Calculations on Al5InN6 [P31m] with PET-OMAD-S (machine-learned potential) yield a lowest Γ-point phonon frequency excluding acoustic modes (imaginary reported as negative) of 166.2 1/cm, an orientation-averaged linear thermal expansion coefficient αL(300 K) of 3.288 ppm/K, a thermodynamic Grüneisen parameter γth at 300 K of 0.760, a constant-pressure heat capacity at 300 K of 194.8 J/(mol K) and a standard entropy at 298.15 K of 148.6 J/(mol K).
With DFT (PBEsol), we obtain for PbS3Sn2 [P-3m1] a lowest Γ-point phonon frequency excluding acoustic modes (imaginary reported as negative) of 44.98 1/cm, an orientation-averaged linear thermal expansion coefficient αL(300 K) of 23.82 ppm/K, an α⊥c(300 K) of 25.57 ppm/K, a linear thermal expansivity along c at 300 K of 20.31 ppm/K, a thermodynamic Grüneisen parameter γth at 300 K of 2.619 and a constant-pressure heat capacity at 300 K of 153.12 J/(mol K).